| Crystal | Space group | Case | Theory | Calculated gap at face [eV] |
|---|---|---|---|---|
| Cd2Si2As3P | C2 | (100) surface, ending in half a plane of As over CdSi | DFT (r2SCAN) | 1.02 |